| Crystal | Symmetry | Method | Reflectance at 450 nm [%] | Reflectance at 550 nm [%] | Reflectance at 633 nm [%] | Reflectance at 650 nm [%] |
|---|---|---|---|---|---|---|
| tetragonal SnTl2La | P4/mmm | r2SCAN | 60 | 69 | 72 | 72 |
| rhombohedral Sn2Pt7Ba3 | R-3m | r2SCAN | 47 | 53 | 59 | 60 |
| orthorhombic In4Pd2SrBa | Amm2 | r2SCAN | 53 | 53 | 51 | 51 |
| ScSnTe3 | P21/m | r2SCAN+rVV10 | 44 | 44 | 38 | 38 |
| Zr12Zn3In | P4/mmm | r2SCAN | 52 | 58 | 61 | 61 |
| hexagonal ReNbSi | P-62m | r2SCAN | 54 | 56 | 52 | 51 |
| tetragonal GaZnNi2 | P4/mmm | r2SCAN | 44 | 48 | 57 | 58 |
| orthorhombic Al9Pd2Y3 | Immm | r2SCAN | 56 | 59 | 58 | 58 |
| La2Ni3SnGe4 | P-4m2 | r2SCAN | 49 | 50 | 53 | 53 |
| tetragonal PtCoP | P4/nmm | r2SCAN | 38 | 43 | 46 | 47 |
| Y3RhGa3Si2 | P-62m | r2SCAN | 53 | 47 | 51 | 53 |
| La3Pt2Al4 | C2/m | r2SCAN | 50 | 55 | 55 | 56 |
| hexagonal BaSi2 | P6/mmm | r2SCAN | 32 | 34 | 54 | 55 |
| hexagonal V4SiC2P | P-6m2 | r2SCAN | 44 | 50 | 55 | 56 |
| tetragonal Ni6MnNb | P4/mmm | r2SCAN | 65 | 64 | 62 | 62 |
| hexagonal Zn6Mg2Ca | P6/mmm | r2SCAN | 74 | 74 | 81 | 82 |
| Ba2Au4Ga3Al | P-4m2 | r2SCAN | 61 | 68 | 66 | 65 |
| hexagonal Ga3AuSr2 | P-6m2 | r2SCAN | 52 | 57 | 50 | 47 |
| orthorhombic Bi2TlLiCs2 | Ibam | r2SCAN+rVV10 | 32 | 33 | 34 | 35 |
| orthorhombic Al3Cu3ZrSc2 | Amm2 | r2SCAN | 57 | 54 | 55 | 55 |
| Sr3Ag3In8 | Immm | r2SCAN | 64 | 62 | 62 | 62 |
| orthorhombic Nb4Ge2C | Pbam | r2SCAN | 52 | 51 | 51 | 51 |
| tetragonal AgEuSeF | P4/nmm | r2SCAN | 22 | 21 | 18 | 17 |
| monoclinic Hf2Sc2N3 | C2/m | r2SCAN | 47 | 48 | 49 | 49 |